Computed values

- orthorhombic TiSn3O8 (space group Immm): r2SCAN temperature derivative of thermal pressure in the a direction at 300 K 3.4 MPa/K, thermal pressure coefficient along the b axis at 300 K 2.2 MPa/K, thermal pressure coefficient along the c axis at 300 K 2.8 MPa/K